Formula; Space group; Theory; Result
P2Pt8Sr; C2/m, No. 12; DFT (r2SCAN); "unscreened Drude plasma frequency ħω_p 3.86 eV; minimum Drude plasma frequency over polarization directions 3.00 eV; Q_LSP (−ε′/ε″) at 633 nm 0.22; absorptance averaged over the solar spectrum in the opaque limit 39 %; light transmittance τv of a 10 nm layer 25 %; spectral width of the indefinite-permittivity range 0.00 eV"
Bi2CNSc4; P-3m1, No. 164; DFT (r2SCAN); "unscreened Drude plasma frequency ħω_p 4.69 eV; minimum Drude plasma frequency over polarization directions 1.41 eV; energy of the lowest-lying plasmon 14.12 eV; absorptance averaged over the solar spectrum in the opaque limit 42 %; light transmittance τv of a 10 nm layer 35 %; spectral width of the indefinite-permittivity range 0.37 eV"
HfP3Rh6Si; P-6, No. 174; DFT (r2SCAN); "unscreened Drude plasma frequency ħω_p 2.12 eV; minimum Drude plasma frequency over polarization directions 1.58 eV; energy of the lowest-lying plasmon 22.44 eV; absorptance averaged over the solar spectrum in the opaque limit 48 %; light transmittance τv of a 10 nm layer 20 %; spectral width of the indefinite-permittivity range 0.00 eV"
CCr2Ge MAX phase; P63/mmc, No. 194; DFT (r2SCAN); "unscreened Drude plasma frequency ħω_p 3.45 eV; minimum Drude plasma frequency over polarization directions 3.02 eV; absorptance averaged over the solar spectrum in the opaque limit 47 %; light transmittance τv of a 10 nm layer 24 %; mean imaginary part of the interband dielectric function from 800 to 2500 nm 28"
CaInIrZn; C2/m, No. 12; DFT (r2SCAN); "unscreened Drude plasma frequency ħω_p 4.16 eV; minimum Drude plasma frequency over polarization directions 2.66 eV; energy of the lowest-lying plasmon 12.50 eV; Q_LSP (−ε′/ε″) at 633 nm 0.28; absorptance averaged over the solar spectrum in the opaque limit 40 %; light transmittance τv of a 10 nm layer 29 %"
BaNi2Si2; I4/mmm, No. 139; DFT (r2SCAN); "unscreened Drude plasma frequency ħω_p 4.87 eV; minimum Drude plasma frequency over polarization directions 3.49 eV; energy of the lowest-lying plasmon 12.15 eV; Q_LSP (−ε′/ε″) at 633 nm 0.79; absorptance averaged over the solar spectrum in the opaque limit 44 %; light transmittance τv of a 10 nm layer 49 %"
As2NiZr2; P63/mmc, No. 194; DFT (r2SCAN); "unscreened Drude plasma frequency ħω_p 2.33 eV; energy of the lowest-lying plasmon 19.05 eV; absorptance averaged over the solar spectrum in the opaque limit 46 %; light transmittance τv of a 10 nm layer 27 %; spectral width of the indefinite-permittivity range 0.00 eV; mean imaginary part of the interband dielectric function from 800 to 2500 nm 37"
Cr3W; Fm-3m, No. 225; DFT (r2SCAN); "unscreened Drude plasma frequency ħω_p 3.28 eV; energy of the lowest-lying plasmon 10.90 eV; absorptance averaged over the solar spectrum in the opaque limit 44 %; light transmittance τv of a 10 nm layer 11 %; mean imaginary part of the interband dielectric function from 800 to 2500 nm 17"
Cu6GeSe8Ti; F-43m, No. 216; DFT (r2SCAN); "unscreened Drude plasma frequency ħω_p 1.69 eV; energy of the lowest-lying plasmon 1.07 eV; transparency bandwidth above the plasmon resonance 0.00 eV; absorptance averaged over the solar spectrum in the opaque limit 65 %; light transmittance τv of a 10 nm layer 43 %; mean imaginary part of the interband dielectric function from 800 to 2500 nm 8.3"
CaCu2; P6/mmm, No. 191; DFT (r2SCAN); "unscreened Drude plasma frequency ħω_p 6.14 eV; minimum Drude plasma frequency over polarization directions 5.06 eV; energy of the lowest-lying plasmon 7.61 eV; Q_LSP (−ε′/ε″) at 633 nm 0.67; absorptance averaged over the solar spectrum in the opaque limit 33 %; light transmittance τv of a 10 nm layer 39 %"
ordered NiRh2Ga0.5Al0.5; P4/mmm, No. 123; DFT (r2SCAN); "unscreened Drude plasma frequency ħω_p 4.53 eV; energy of the lowest-lying plasmon 19.25 eV; absorptance averaged over the solar spectrum in the opaque limit 39 %; light transmittance τv of a 10 nm layer 16 %; spectral width of the indefinite-permittivity range 0.00 eV; mean imaginary part of the interband dielectric function from 800 to 2500 nm 26"
AuCa4Sn3; P4/mmm, No. 123; DFT (r2SCAN); "unscreened Drude plasma frequency ħω_p 5.56 eV; minimum Drude plasma frequency over polarization directions 2.31 eV; energy of the lowest-lying plasmon 11.85 eV; Q_LSP (−ε′/ε″) at 633 nm 0.67; absorptance averaged over the solar spectrum in the opaque limit 33 %; light transmittance τv of a 10 nm layer 42 %"
ScTi2AlC; P4/mmm; DFT (r2SCAN); "unscreened Drude plasma frequency ħω_p 3.47 eV; minimum Drude plasma frequency over polarization directions 3.41 eV; energy of the lowest-lying plasmon 16.11 eV; absorptance averaged over the solar spectrum in the opaque limit 52 %; light transmittance τv of a 10 nm layer 20 %; spectral width of the indefinite-permittivity range 0.00 eV"
Ag2SnZn; P4/mmm, No. 123; DFT (r2SCAN); "unscreened Drude plasma frequency ħω_p 8.32 eV; minimum Drude plasma frequency over polarization directions 7.97 eV; energy of the lowest-lying plasmon 11.36 eV; Q_LSP (−ε′/ε″) at 633 nm 1.4; absorptance averaged over the solar spectrum in the opaque limit 17 %; light transmittance τv of a 10 nm layer 19 %"
Ca3Cu2Zn9; Immm; DFT (r2SCAN); "unscreened Drude plasma frequency ħω_p 4.90 eV; minimum Drude plasma frequency over polarization directions 4.44 eV; energy of the lowest-lying plasmon 11.73 eV; Q_LSP (−ε′/ε″) at 633 nm 1.1; absorptance averaged over the solar spectrum in the opaque limit 26 %; light transmittance τv of a 10 nm layer 30 %"
IrNbRhTi; I-4m2, No. 119; DFT (r2SCAN); "unscreened Drude plasma frequency ħω_p 5.40 eV; minimum Drude plasma frequency over polarization directions 5.12 eV; energy of the lowest-lying plasmon 12.60 eV; absorptance averaged over the solar spectrum in the opaque limit 39 %; light transmittance τv of a 10 nm layer 13 %; spectral width of the indefinite-permittivity range 0.00 eV"
GeNiTm; Pnma, No. 62; DFT (r2SCAN); "unscreened Drude plasma frequency ħω_p 3.73 eV; minimum Drude plasma frequency over polarization directions 3.31 eV; energy of the lowest-lying plasmon 16.45 eV; absorptance averaged over the solar spectrum in the opaque limit 51 %; light transmittance τv of a 10 nm layer 32 %; spectral width of the indefinite-permittivity range 0.00 eV"
AlHf6N; R-3, No. 148; DFT (r2SCAN); "unscreened Drude plasma frequency ħω_p 2.80 eV; minimum Drude plasma frequency over polarization directions 2.54 eV; energy of the lowest-lying plasmon 16.16 eV; absorptance averaged over the solar spectrum in the opaque limit 45 %; light transmittance τv of a 10 nm layer 25 %; spectral width of the indefinite-permittivity range 0.00 eV"
ScY2Zn3; P-3m1, No. 164; DFT (r2SCAN); "unscreened Drude plasma frequency ħω_p 4.07 eV; energy of the lowest-lying plasmon 13.07 eV; absorptance averaged over the solar spectrum in the opaque limit 49 %; light transmittance τv of a 10 nm layer 27 %; spectral width of the indefinite-permittivity range 0.00 eV; mean imaginary part of the interband dielectric function from 800 to 2500 nm 13"
MgRu2Si2; P4/mbm, No. 127; DFT (r2SCAN); "unscreened Drude plasma frequency ħω_p 4.63 eV; minimum Drude plasma frequency over polarization directions 4.53 eV; energy of the lowest-lying plasmon 21.11 eV; absorptance averaged over the solar spectrum in the opaque limit 45 %; light transmittance τv of a 10 nm layer 34 %; spectral width of the indefinite-permittivity range 0.00 eV"
YbCuSb2; P4/nmm; DFT (r2SCAN); "unscreened Drude plasma frequency ħω_p 4.18 eV; minimum Drude plasma frequency over polarization directions 2.60 eV; Q_LSP (−ε′/ε″) at 633 nm 0.73; absorptance averaged over the solar spectrum in the opaque limit 39 %; light transmittance τv of a 10 nm layer 55 %; mean imaginary part of the interband dielectric function from 800 to 2500 nm 42"
PdYbZn; Pnma, No. 62; DFT (r2SCAN); "unscreened Drude plasma frequency ħω_p 3.69 eV; minimum Drude plasma frequency over polarization directions 3.18 eV; energy of the lowest-lying plasmon 12.61 eV; Q_LSP (−ε′/ε″) at 633 nm 0.42; absorptance averaged over the solar spectrum in the opaque limit 34 %; light transmittance τv of a 10 nm layer 27 %"
AgPdPtY; Pmmm, No. 47; DFT (r2SCAN); "unscreened Drude plasma frequency ħω_p 3.60 eV; minimum Drude plasma frequency over polarization directions 3.43 eV; energy of the lowest-lying plasmon 11.96 eV; absorptance averaged over the solar spectrum in the opaque limit 43 %; light transmittance τv of a 10 nm layer 21 %; spectral width of the indefinite-permittivity range 0.00 eV"
As2PtSr; P2/m, No. 10; DFT (r2SCAN); "unscreened Drude plasma frequency ħω_p 2.40 eV; minimum Drude plasma frequency over polarization directions 1.66 eV; energy of the lowest-lying plasmon 11.89 eV; absorptance averaged over the solar spectrum in the opaque limit 60 %; light transmittance τv of a 10 nm layer 31 %; spectral width of the indefinite-permittivity range 0.00 eV"